DFT results

| Crystal | Space group | Theory | Result |
|---|---|---|---|
| AuAg | P-6m2 | PBE | unit cell volume (2 atoms) 36.07 Å³ |
| W | Pm-3n, cubic | r2SCAN | volume of the conventional unit cell 129.4 Å³; number of atoms in the cell 8; volume per atom 16.18 Å³ |
| BaMg2Sb2 | Pnma | r²SCAN+rVV10 | unit cell volume 627.4 Å³; number of formula units Z 4; volume per atom 31.37 Å³ |
| HfOs2 | P63/mmc | PBE | unit-cell volume 201.4 Å³; number of formula units Z 4 |
| Y2Au6In | C2/m, monoclinic | r2SCAN | unit cell volume (Z = 2) 366.5 Å³ |
| ZrTi4N5 | R-3m | PBEsol | volume of the unit cell (hexagonal axes) 293.6 Å³; number of formula units Z 3; volume per atom 9.787 Å³ |
| Zn3SnSe5 | P2_1, monoclinic | r²SCAN+rVV10 | unit cell volume 887.4 Å³; number of formula units Z 4 |
| In3VO6 | R-3, rhombohedral | HSE06 | unit-cell volume (hexagonal axes, 60 atoms) 739.2 Å³; volume per atom 12.32 Å³ |
| GaBP2 | P-4m2 | LDA | unit cell volume 61.47 Å³; number of atoms in the cell 4; volume per atom 15.37 Å³ |
| SnAl2GeO6 | R3 | PBE | cell volume V (hexagonal axes, 30 atoms) 320.9 Å³ |
| HfTiS2Se2 | P-3m1 | r²SCAN+rVV10 | unit cell volume 133.0 Å³; number of formula units Z 1 |
| W3Mo2O15 | Pnma | r²SCAN+rVV10 | cell volume V 1040 Å³; number of formula units Z 4; volume per atom 13.00 Å³ |
| Hg2MgO3 | Cmc2_1, orthorhombic | PBEsol | volume of the conventional unit cell (Z = 4) 370.1 Å³ |
| ScAlWO6 | P-31c, trigonal | r²SCAN+D3(BJ) | conventional cell volume 191.6 Å³; number of atoms in the cell 18 |
| Bi3SbSe2Te4 | Cm, monoclinic | PBE+D3(BJ) | cell volume 620.5 Å³; number of formula units Z 2 |
| La3ScN2O3 | Cm, monoclinic | MACE-MPA-0+D3(BJ) (machine-learned potential) | unit cell volume (18 atoms) 311.1 Å³ |